Formula & Space group & System & Method & Site-averaged isomer shift δIS (rel. to Ir metal) [mm/s] \\
\hline
Hf6VIr5 & Cmmm & 193Ir Mössbauer spectrum & DFT (r2SCAN) & 1.40 \\
tetragonal MnFe4Ir15 & P4/mmm & 193Ir Mössbauer spectrum & DFT (r2SCAN) & 0.40 \\
hexagonal Sr2Ir7In12 & P-6 & 193Ir Mössbauer spectrum & DFT (r2SCAN) & 0.03 \\
rhombohedral Sr3CaIr8 & R3m & 193Ir Mössbauer spectrum & DFT (r2SCAN) & 1.24 \\
tetragonal Hf4RuIr3 & I4/mmm & 193Ir Mössbauer spectrum & DFT (r2SCAN) & 1.44 \\
orthorhombic Sc6Ir5Pd & Cmmm & 193Ir Mössbauer spectrum & DFT (r2SCAN) & 1.27 \\
tetragonal WRuIr6 & P4/mmm & 193Ir Mössbauer spectrum & DFT (r2SCAN) & 0.41 \\
orthorhombic LaIrZn & Pnma & 193Ir Mössbauer spectrum & DFT (r2SCAN) & 1.78 \\
monoclinic Ta2CoIrSn2 & Pm & 193Ir Mössbauer spectrum & DFT (r2SCAN) & 1.28 \\